formula & space group & method & flat-surface solar absorptance [%] & visible light transmission (VLT) at 10 nm film thickness [%] & plasmonic figure of merit −ε′/ε″ at 633 nm & reflectance R at λ = 633 nm [%] & average interband ε$_{2}$ from 800 to 2500 nm & average C$_{abs}$/V of a small sphere in water (λ = 700–1350 nm) [μm² per μm³] \\
\hline
Ti3Sn & Cmcm & r2SCAN meta-GGA & 45 & 25 & 0.00 & 50 & 39.3 & 5.2 \\